DFT results

r²SCAN gives Zn₈S₄Se₃Te (P3m1) a unit-cell volume of 348.8 Å³ and a number of formula units Z of 1.

GGA-PBEsol gives Sn₅GeSi₄C₂ (Cm) a unit-cell volume of 516.6 Å³ and a number of formula units Z of 2.

MACE-MPA-0 (machine-learned potential) gives PtPdGeSi (Pmn2₁) a unit-cell volume of 126.3 Å³ and a number of formula units Z of 2.

r²SCAN+rVV10 predicts that barium ditelluride (C2/c) has a unit-cell volume (Z = 4) of 485.0 Å³ and a volume per atom of 40.42 Å³.

r²SCAN predicts that NaAgS (I4/mmm) has a unit-cell volume (Z = 8) of 659.8 Å³.

r²SCAN predicts that Fe₂Pd₆B (Fm-3m) has a unit-cell volume (Z = 4) of 502.6 Å³.

PET-OMat-S (machine-learned potential) predicts that YNi2Al3 (P6/mmm) has a unit-cell volume of 286.3 Å³, a number of atoms in the cell of 18 and a volume per atom of 15.91 Å³.

GGA-PBEsol predicts that Mo₂Ir (I4/mmm) has a unit-cell volume (Z = 2) of 89.73 Å³.

PET-OMAD-S (machine-learned potential) gives Nb3VFe4Sb4 (P-43m) a unit-cell volume of 200.5 Å³ and a number of formula units Z of 1.

GGA-PBEsol gives HfPt₂NiGe₂ (P-4m2) a unit-cell volume of 96.05 Å³, a number of formula units Z of 1 and a volume per atom of 16.01 Å³.

r²SCAN gives CsYO₂ (P6₃mc) a unit-cell volume (Z = 2) of 148.6 Å³.

PBE+D3(BJ) predicts that Sn₃C₂Ge (P3m1) has a unit-cell volume of 120.7 Å³, a number of formula units Z of 1 and a volume per atom of 20.12 Å³.

r²SCAN gives iron mononitride (Fm-3m) a unit-cell volume of 75.28 Å³ and a number of atoms in the cell of 8.

GGA-PBE gives SrZrO3 (P4mm) a unit-cell volume of 73.77 Å³, a number of atoms in the cell of 5 and a volume per atom of 14.75 Å³.

r²SCAN predicts that Ag₂Te₂O₇ (Imma) has a unit-cell volume of 565.8 Å³ and a number of formula units Z of 4.

DFT-LDA predicts that tetragonal lead titanate (P4mm) has a unit-cell volume of 60.62 Å³ and a number of formula units Z of 1.

GGA-PBEsol gives VPbO4 (Cmmm) (remark: not the ground state) a unit-cell volume (12 atoms) of 143.9 Å³ and a volume per atom of 11.99 Å³.

EAM (force field) gives NiAl2 (C2/m) a unit-cell volume of 160.1 Å³ and a number of formula units Z of 4.

r²SCAN predicts that TlAgS (Pnma) has a unit-cell volume of 291.8 Å³ and a number of atoms in the cell of 12.

GGA-PBE gives KNaTaNbO6 (R3m) a unit-cell volume (hexagonal axes) of 387.5 Å³, a number of formula units Z of 3 and a volume per atom of 12.92 Å³.

r²SCAN gives C12A7 (I-4) a unit-cell volume (118 atoms) of 1712 Å³.

GGA-PBE gives LaBiGa₂O₆ (P4/mmm) a unit-cell volume of 119.5 Å³ and a number of atoms in the cell of 10.

r²SCAN+U predicts that LiInNpBr6 (P-31c) has a unit-cell volume of 626.6 Å³ and a number of formula units Z of 2.

r²SCAN+rVV10 predicts that Al₃B₅N₅As₃ (P3m1) has a unit-cell volume (16 atoms) of 179.6 Å³.